Br7 Cs1 Na2 Pb2 in I4/mmm, tetragonal
functional: r2SCAN+rVV10
convex hull distance ΔE_hull: 42 meV/atom
cohesive energy: 3.09 eV per atom
ρ_calc: 4.65 g/cm3
spin-orbit-corrected formation energy per atom: -1.408 eV per atom

Cs3RbMo2S8 in P-3m1
functional: r2SCAN+rVV10
convex hull distance ΔE_hull: 65 meV/atom
cohesive energy: 3.95 eV per atom
ρ_calc: 3.24 g/cm3

Ca1 Co1 La1 Y2 in P4/mmm, tetragonal
functional: r²SCAN
convex hull distance ΔE_hull: 74 meV/atom
cohesive energy: 3.77 eV per atom
ρ_calc: 4.33 g/cm3

Br8 Li2 Np1 Pb1 in P-1, triclinic
functional: r2SCAN+U
convex hull distance ΔE_hull: 32 meV/atom
ρ_calc: 4.56 g/cm3

F6 Mn1 Sr1 in R-3m, rhombohedral
functional: r2SCAN+U
convex hull distance ΔE_hull: 0.0 meV/atom
ρ_calc: 4.30 g/cm3
expt.: density = 4.43 g/cm³ (BaGeF6 type, powder, X-ray density)

Cl7 Hg3 Rb1 in C2/m, monoclinic
functional: r2SCAN+rVV10
convex hull distance ΔE_hull: 23 meV/atom
cohesive energy: 2.23 eV per atom
ρ_calc: 5.22 g/cm3
spin-orbit-corrected formation energy per atom: -1.108 eV per atom

C11H16O6 in P21, monoclinic
functional: r2SCAN+rVV10
convex hull distance ΔE_hull: 193 meV/atom
cohesive energy: 4.65 eV per atom
ρ_calc: 1.37 g/cm3

Rb2Nb2P2S11 in P21/m
functional: r2SCAN+rVV10
convex hull distance ΔE_hull: 0.0 meV/atom
cohesive energy: 4.24 eV per atom
ρ_calc: 2.98 g/cm3

SrV2O6 (strontium metavanadate) in C2/c, monoclinic
functional: r²SCAN
convex hull distance ΔE_hull: 22 meV/atom
cohesive energy: 5.93 eV per atom
ρ_calc: 2.98 g/cm3

B2 Eu1 O6 Sc1 in R-3, rhombohedral
functional: r²SCAN
convex hull distance ΔE_hull: 22 meV/atom
cohesive energy: 6.69 eV per atom
ρ_calc: 4.64 g/cm3

Ba1 C2 F2 O6 Pb2 in R-3m, rhombohedral
functional: r2SCAN+rVV10
convex hull distance ΔE_hull: 0.0 meV/atom
cohesive energy: 5.47 eV per atom
ρ_calc: 6.65 g/cm3
spin-orbit-corrected formation energy per atom: -2.129 eV per atom

NaBr·2H2O in P21/c, monoclinic
functional: r2SCAN+rVV10
convex hull distance ΔE_hull: 0.0 meV/atom
cohesive energy: 3.46 eV per atom
ρ_calc: 2.29 g/cm3
expt.: density = 2.176 g/cm³

Cu1 Ni1 O8 S2 in P21/c, monoclinic
functional: r2SCAN+U
convex hull distance ΔE_hull: 0.0 meV/atom
ρ_calc: 3.86 g/cm3

K2 S3 Sb2 Te1 in P1, triclinic
functional: r2SCAN+rVV10
convex hull distance ΔE_hull: 29 meV/atom
cohesive energy: 3.17 eV per atom
ρ_calc: 3.58 g/cm3
spin-orbit-corrected formation energy per atom: -0.770 eV per atom

Cl7 Mo3 S1 in Cm, monoclinic
functional: r2SCAN+U+rVV10
convex hull distance ΔE_hull: 16 meV/atom
ρ_calc: 3.63 g/cm3

Ga2 S4 Sb1 in I4/m, tetragonal
functional: r2SCAN+rVV10
convex hull distance ΔE_hull: 103 meV/atom
cohesive energy: 3.58 eV per atom
ρ_calc: 3.96 g/cm3
spin-orbit-corrected formation energy per atom: -0.553 eV per atom